Computed values

| compound | symmetry | case | theory | remark | result |
|---|---|---|---|---|---|
| SrCa3Hf4O12 | Pm | electrons | r2SCAN+SOC | - | highest power factor over relaxation time (300 K) 8.0 ×10¹⁰ W/(m K² s); highest power factor over relaxation time (600 K) 29 ×10¹⁰ W/(m K² s); highest power factor over relaxation time (900 K) 52 ×10¹⁰ W/(m K² s) |
| Cu2CdO4 | I41/amd | CB electrons | r2SCAN+SOC | The undoped crystal's own electrons and holes change the coefficient by 10 μV/K or more up to 10¹⁸ per cm³ at 600 K and up to 10¹⁹ at 900 K, and the second set's often at heavier doping and lower temperature too. Those values hang on the gap, and on giving electrons and holes the same relaxation time. r2SCAN usually makes a gap too narrow. HSE06 gives these bands a gap of 2.40 eV | highest power factor over relaxation time (300 K) 21 ×10¹⁰ W/(m K² s); highest power factor over relaxation time (600 K) 55 ×10¹⁰ W/(m K² s); highest power factor over relaxation time (900 K) 82 ×10¹⁰ W/(m K² s) |
| Ag3CrO4Cl | P4/nmm | positive charge carriers (holes) | r2SCAN+SOC | The undoped crystal's own electrons and holes change the coefficient by 10 μV/K or more up to 10¹⁸ per cm³ at 900 K, and the second set's often at heavier doping and lower temperature too. Those values hang on the gap, and on giving electrons and holes the same relaxation time. r2SCAN usually makes a gap too narrow. HSE06 gives these bands a gap of 2.25 eV | highest power factor over relaxation time (300 K) 23 ×10¹⁰ W/(m K² s); highest power factor over relaxation time (600 K) 38 ×10¹⁰ W/(m K² s); highest power factor over relaxation time (900 K) 49 ×10¹⁰ W/(m K² s) |
| alpha-GaTe | - | positive charge carriers (holes) | r2SCAN+SOC | - | highest power factor over relaxation time (300 K) 6.4 ×10¹⁰ W/(m K² s); highest power factor over relaxation time (600 K) 13 ×10¹⁰ W/(m K² s); highest power factor over relaxation time (900 K) 20 ×10¹⁰ W/(m K² s) |
| Zn7P10 | Fdd2 | CB electrons | HSE06+SOC | - | highest power factor over relaxation time (300 K) 9.2 ×10¹⁰ W/(m K² s); highest power factor over relaxation time (600 K) 18 ×10¹⁰ W/(m K² s) |
| Rb2PtH4 | P42/mnm | CB electrons | HSE06+SOC | - | highest power factor over relaxation time (300 K) 19 ×10¹⁰ W/(m K² s); highest power factor over relaxation time (600 K) 34 ×10¹⁰ W/(m K² s); highest power factor over relaxation time (900 K) 43 ×10¹⁰ W/(m K² s) |
| Y3BiO7 | P-1 | positive charge carriers (holes) | r2SCAN+SOC | - | highest power factor over relaxation time (300 K) 9.0 ×10¹⁰ W/(m K² s); highest power factor over relaxation time (600 K) 12 ×10¹⁰ W/(m K² s); highest power factor over relaxation time (900 K) 12 ×10¹⁰ W/(m K² s) |
| Cd4SeS3 | Pmn21 | positive charge carriers (holes) | r2SCAN+SOC | - | highest power factor over relaxation time (300 K) 9.9 ×10¹⁰ W/(m K² s); highest power factor over relaxation time (600 K) 28 ×10¹⁰ W/(m K² s); highest power factor over relaxation time (900 K) 44 ×10¹⁰ W/(m K² s) |
| LaCuOS | P4/nmm | CB electrons | r2SCAN+SOC | - | highest power factor over relaxation time (300 K) 5.4 ×10¹⁰ W/(m K² s); highest power factor over relaxation time (600 K) 12 ×10¹⁰ W/(m K² s); highest power factor over relaxation time (900 K) 20 ×10¹⁰ W/(m K² s) |
| KMgH3 | Pm-3m | holes | HSE06+SOC | - | highest power factor over relaxation time (300 K) 13 ×10¹⁰ W/(m K² s); highest power factor over relaxation time (600 K) 37 ×10¹⁰ W/(m K² s); highest power factor over relaxation time (900 K) 67 ×10¹⁰ W/(m K² s) |
| Rb2As3 | Fmmm | positive charge carriers (holes) | r2SCAN+SOC | The undoped crystal's own electrons and holes change the coefficient by 10 μV/K or more up to 10¹⁸ per cm³ at 600 K and up to 10¹⁹ at 900 K, and the second set's often at heavier doping and lower temperature too. Those values hang on the gap, and on giving electrons and holes the same relaxation time. r2SCAN usually makes a gap too narrow. HSE06 gives these bands a gap of 0.93 eV | highest power factor over relaxation time (300 K) 3.5 ×10¹⁰ W/(m K² s); highest power factor over relaxation time (600 K) 9.0 ×10¹⁰ W/(m K² s); highest power factor over relaxation time (900 K) 14 ×10¹⁰ W/(m K² s) |
| LiSO3F | C2/m | electrons | r2SCAN+SOC | - | highest power factor over relaxation time (300 K) 3.4 ×10¹⁰ W/(m K² s); highest power factor over relaxation time (600 K) 9.2 ×10¹⁰ W/(m K² s); highest power factor over relaxation time (900 K) 17 ×10¹⁰ W/(m K² s) |
| CuSnSbSe3 | P21/m | CB electrons | r2SCAN+SOC | The undoped crystal's own electrons and holes change the coefficient by 10 μV/K or more up to 10¹⁹ per cm³ at 600 K and up to 10²⁰ at 900 K, and the second set's often at heavier doping and lower temperature too. Those values hang on the gap, and on giving electrons and holes the same relaxation time. r2SCAN usually makes a gap too narrow. HSE06 gives these bands a gap of 0.66 eV | highest power factor over relaxation time (300 K) 22 ×10¹⁰ W/(m K² s); highest power factor over relaxation time (600 K) 53 ×10¹⁰ W/(m K² s); highest power factor over relaxation time (900 K) 80 ×10¹⁰ W/(m K² s) |
| Bi2O2S | I4/mmm | CB electrons | r2SCAN+SOC | The undoped crystal's own electrons and holes change the coefficient by 10 μV/K or more up to 10¹⁸ per cm³ at 900 K, and the second set's often at heavier doping and lower temperature too. Those values hang on the gap, and on giving electrons and holes the same relaxation time. r2SCAN usually makes a gap too narrow. HSE06 gives these bands a gap of 1.27 eV | highest power factor over relaxation time (300 K) 4.0 ×10¹⁰ W/(m K² s); highest power factor over relaxation time (600 K) 14 ×10¹⁰ W/(m K² s); highest power factor over relaxation time (900 K) 28 ×10¹⁰ W/(m K² s) |
| 1T-ZrSe2 | - | CB electrons | r2SCAN+SOC | The undoped crystal's own electrons and holes change the coefficient by 10 μV/K or more up to 10¹⁹ per cm³ at 600 K and up to 10¹⁹ at 900 K, and the second set's often at heavier doping and lower temperature too. Those values hang on the gap, and on giving electrons and holes the same relaxation time. r2SCAN usually makes a gap too narrow. HSE06 gives these bands a gap of 0.80 eV | highest power factor over relaxation time (300 K) 21 ×10¹⁰ W/(m K² s); highest power factor over relaxation time (600 K) 62 ×10¹⁰ W/(m K² s); highest power factor over relaxation time (900 K) 100 ×10¹⁰ W/(m K² s) |
| Ba2CaSnS4 | P2/m | CB electrons | HSE06+SOC | - | highest power factor over relaxation time (300 K) 10 ×10¹⁰ W/(m K² s); highest power factor over relaxation time (600 K) 30 ×10¹⁰ W/(m K² s); highest power factor over relaxation time (900 K) 55 ×10¹⁰ W/(m K² s) |
| Mg5CdS6 | C2/m | positive charge carriers (holes) | HSE06+SOC | - | highest power factor over relaxation time (with a coefficient of at least 100 microvolt per K, 300 K) 25 ×10¹⁰ W/(m K² s) |
| BaC2O2N2 | R-3c | holes | r2SCAN+SOC | The holes are so heavy that they may hop rather than move in bands, which the calculation assumes | highest power factor over relaxation time (300 K) 4.2 ×10¹⁰ W/(m K² s) |
| rhombohedral LaWN3 | - | positive charge carriers (holes) | HSE06+SOC | - | highest power factor over relaxation time (300 K) 17 ×10¹⁰ W/(m K² s); highest power factor over relaxation time (600 K) 48 ×10¹⁰ W/(m K² s); highest power factor over relaxation time (900 K) 73 ×10¹⁰ W/(m K² s) |
| La3BiO7 | Cmcm | positive charge carriers (holes) | HSE06+SOC | - | highest power factor over relaxation time (300 K) 8.0 ×10¹⁰ W/(m K² s); highest power factor over relaxation time (600 K) 18 ×10¹⁰ W/(m K² s); highest power factor over relaxation time (900 K) 22 ×10¹⁰ W/(m K² s) |
| InTeBr | P21/c | holes | r2SCAN+SOC | - | highest power factor over relaxation time (300 K) 3.8 ×10¹⁰ W/(m K² s); highest power factor over relaxation time (600 K) 9.9 ×10¹⁰ W/(m K² s); highest power factor over relaxation time (900 K) 16 ×10¹⁰ W/(m K² s) |
| CuIn2PSe2 | I-4m2 | holes | r2SCAN+SOC | The undoped crystal's own electrons and holes change the coefficient by 10 μV/K or more up to 10¹⁸ per cm³ at 300 K, up to 10¹⁹ at 600 K and up to 10²⁰ at 900 K, and the second set's often at heavier doping and lower temperature too. Those values, of which some even have their sign reversed, hang on the gap, and on giving electrons and holes the same relaxation time. r2SCAN usually makes a gap too narrow | highest power factor over relaxation time (600 K) 34 ×10¹⁰ W/(m K² s); highest power factor over relaxation time (900 K) 55 ×10¹⁰ W/(m K² s) |
| norsethite BaMg(CO3)2 | R-3m | CB electrons | r2SCAN+SOC | - | highest power factor over relaxation time (with a coefficient of at least 100 microvolt per K, 300 K) 6.1 ×10¹⁰ W/(m K² s) |
| HgAu2F8 | P4/mcc | CB electrons | r2SCAN+SOC | - | highest power factor over relaxation time (600 K) 14 ×10¹⁰ W/(m K² s); highest power factor over relaxation time (900 K) 20 ×10¹⁰ W/(m K² s) |
| MgAl2Te3Se | P1 | CB electrons | r2SCAN+SOC | - | highest power factor over relaxation time (with a coefficient of at least 100 microvolt per K, 300 K) 6.2 ×10¹⁰ W/(m K² s); highest power factor over relaxation time (with a coefficient of at least 100 microvolt per K, 600 K) 36 ×10¹⁰ W/(m K² s) |
| Ag2GeTe3 | Cc | CB electrons | HSE06+SOC | - | highest power factor over relaxation time (300 K) 6.4 ×10¹⁰ W/(m K² s); highest power factor over relaxation time (600 K) 17 ×10¹⁰ W/(m K² s); highest power factor over relaxation time (900 K) 24 ×10¹⁰ W/(m K² s) |
| TeS2 | C2 | CB electrons | HSE06+SOC | - | highest power factor over relaxation time (with a coefficient of at least 100 microvolt per K, 300 K) 7.2 ×10¹⁰ W/(m K² s) |
| Na5H7Se4O18 | P-1 | positive charge carriers (holes) | HSE06+SOC | The holes are so heavy that they may hop rather than move in bands, which the calculation assumes | highest power factor over relaxation time (300 K) 7.4 ×10¹⁰ W/(m K² s); highest power factor over relaxation time (600 K) 6.4 ×10¹⁰ W/(m K² s); highest power factor over relaxation time (900 K) 5.5 ×10¹⁰ W/(m K² s) |
| BaPtSi | P213 | positive charge carriers (holes) | r2SCAN+SOC | The undoped crystal's own electrons and holes change the coefficient by 10 μV/K or more up to 10²¹ per cm³ at 300 K, up to 10²¹ at 600 K and up to 10²¹ at 900 K, and the second set's often at heavier doping and lower temperature too. Those values hang on the overlap, and on giving electrons and holes the same relaxation time. HSE06 gives these bands no gap | highest power factor over relaxation time (300 K) 0.23 ×10¹⁰ W/(m K² s); highest power factor over relaxation time (600 K) 1.5 ×10¹⁰ W/(m K² s); highest power factor over relaxation time (900 K) 3.8 ×10¹⁰ W/(m K² s) |
| HfZr3O8 | P-1 | positive charge carriers (holes) | r2SCAN+SOC | - | highest power factor over relaxation time (300 K) 14 ×10¹⁰ W/(m K² s); highest power factor over relaxation time (600 K) 25 ×10¹⁰ W/(m K² s); highest power factor over relaxation time (900 K) 34 ×10¹⁰ W/(m K² s) |
| NaNbO2F2 | P21/c | holes | r2SCAN+SOC | The holes are so heavy that they may hop rather than move in bands, which the calculation assumes | highest power factor over relaxation time (300 K) 15 ×10¹⁰ W/(m K² s); highest power factor over relaxation time (600 K) 16 ×10¹⁰ W/(m K² s); highest power factor over relaxation time (900 K) 17 ×10¹⁰ W/(m K² s) |
| Li3TbBi2 | P-3m1 | positive charge carriers (holes) | r2SCAN+SOC | The undoped crystal's own electrons and holes change the coefficient by 10 μV/K or more up to 10²⁰ per cm³ at 300 K, up to 10²⁰ at 600 K and up to 10²⁰ at 900 K, and the second set's often at heavier doping and lower temperature too. Those values, of which some even have their sign reversed, hang on the overlap, and on giving electrons and holes the same relaxation time. r2SCAN can close a real gap. In the DFT code and without spin-orbit coupling, HSE06 gives these bands a gap of 0.02 eV | highest power factor over relaxation time (300 K) 2.0 ×10¹⁰ W/(m K² s); highest power factor over relaxation time (600 K) 7.3 ×10¹⁰ W/(m K² s); highest power factor over relaxation time (900 K) 15 ×10¹⁰ W/(m K² s) |